Computed values

| Formula | Symmetry | Method | Result |
|---|---|---|---|
| zinc-blende GaAs | F-43m | GFN1-xTB (tight binding) | unit cell volume 192.7 Å³; number of atoms in the cell 8 |
| In4SbSe3 | I4/mmm | r2SCAN+rVV10 | unit cell volume (Z = 2) 406.2 Å³ |
| AlBaTh | R-3m | r2SCAN+rVV10 | unit cell volume (hexagonal axes) 687.4 Å³; number of formula units Z 6 |
| Hf<sub>3</sub>S<sub>6</sub>Se<sub>2</sub>Zr | C2/m | r2SCAN+rVV10 | volume of the conventional unit cell 556.8 Å³; number of formula units Z 2 |
| Cd<sub>4</sub>Mg<sub>4</sub>SeTe<sub>7</sub> | P3m1 | PET-OMat-S (machine-learned potential) | unit cell volume (16 atoms) 552.5 Å³; volume per atom 34.53 Å³ |
| tetragonal thallium monoselenide | I4/mcm | r2SCAN+rVV10 | cell volume V (16 atoms) 452.3 Å³ |
| BBiOV | P4/nmm | DFT-PBEsol | cell volume V (8 atoms) 118.5 Å³; volume per atom 14.81 Å³ |
| Al<sub>3</sub>CoLu<sub>2</sub> | P6<sub>3</sub>/mmc | DFT-r2SCAN | cell volume V 212.6 Å³; number of formula units Z 2; volume per atom 17.72 Å³ |
| AgCuHfTi | P4mm | DFT-r2SCAN | cell volume V (Z = 1) 67.01 Å³; volume per atom 16.75 Å³ |
| NbO<sub>5</sub>Ta | Pm | DFT-r2SCAN | unit cell volume 96.85 Å³; number of atoms in the cell 7; volume per atom 13.84 Å³ |
| magnesium sulfide (MgS) | P6<sub>3</sub>mc | DFT (LDA) | volume of the conventional unit cell 179.3 Å³; number of formula units Z 4 |
| B<sub>2</sub>S<sub>4</sub>Sr | P2<sub>1</sub>/c | r2SCAN+rVV10 | volume of the conventional unit cell (28 atoms) 522.5 Å³ |
| Sc2Ti2O7 | C2/m | DFT-HSE06 | volume of the conventional unit cell (22 atoms) 286.7 Å³; volume per atom 13.03 Å³ |
| InTeTl | P3m1 | r2SCAN+rVV10 | volume of the unit cell 98.34 Å³; number of formula units Z 1 |
| GaPb | Pm-3m | SCAN | unit cell volume (2 atoms) 49.97 Å³ |
| Ba<sub>2</sub>GeIn | P2<sub>1</sub>/m | DFT-r2SCAN | unit-cell volume (Z = 2) 299.6 Å³ |